orthorhombic NaAm(CO₃)₂ (space group Pmc2₁) by r2SCAN → electron density of states mass 8.9 m_e, effective density of conduction states at 300 K 6.6e+20 per cm³, distance to the next conduction band of its spin 0.00 eV, hole mass 45 m_e, hole density of states mass 20 m_e, effective density of valence states at 300 K 2.2e+21 per cm³
cubic Pd₃Ga₇ (space group Im3̄m), neutral palladium-site vacancy, palladium chemical potential at its upper limit by r2SCAN → unrelaxed formation energy 2.37 eV, change of net moment 0.0 μB
HfTi2C3 (space group Immm) by r2SCAN → shear modulus 187 GPa, Young's modulus 450 GPa
monoclinic SrRh₂Bi₂ (space group P2₁/m) by r2SCAN → calculated band gap 0.0 eV
tetragonal RbK₃O₂ (space group P4̄m2) by r2SCAN → energy above hull 9 meV/atom, cohesive energy 2.63 eV/atom, density 2.88 g/cm³
SrGa2Ge2 (space group P-3m1) by r2SCAN → states at the Fermi level 0.14 per eV per atom
rhombohedral MgHg₂ZnS₄ (space group R3m) by PBEsol → electron effective mass 0.08 m_e
Ti₂ZnN MAX phase, (101̄1) slab by r2SCAN → surface energy 2.0 J/m2
tetragonal V₂FeRu₃ (space group P4/mmm) by r²SCAN + spin-orbit coupling → orbital moments (spins along c, V) -0.003 μB, orbital moments (spins along a, V) -0.008 μB
monoclinic K₃NaPa₂Te₆ (space group C2/m) by r²SCAN+rVV10 → energy above hull 0.0 meV/atom, cohesive energy 3.97 eV/atom, density 5.19 g/cm³
orthorhombic TaV₂Pt (space group Ama2) by r2SCAN (remark: With all its spins parallel, the crystal lies 87 meV per spin above this order in r2SCAN, which is far less than in the model. So its spins don't follow the model, and none of these values can be relied on) → Neel temperature 479 K, mean field temperature 886 K, Curie Weiss temperature -556 K, magnon bandwidth 275 meV, fastest magnon speed 66 km/s
monoclinic CuPtSe₄ (space group P2/m) by r2SCAN → unscreened plasma energy of free electrons 3.21 eV, least unscreened plasma energy over polarisations 2.27 eV, lowest plasmon 20.32 eV, sunlight absorbed by an opaque piece 48 %, daylight through a 10 nm film 27 %, width of hyperbolic range 0.12 eV